Computed values

[HSE06] GdBrF2 in #166: theoretical min. direct gap = 6.09 eV
[HSE06] C8H6Cu2I2N2 in #14: theoretical min. direct gap = 1.79 eV, theoretical band-gap energy (incl. SOC) = 1.68 eV, theoretical E_g^dir (with SOC) = 1.68 eV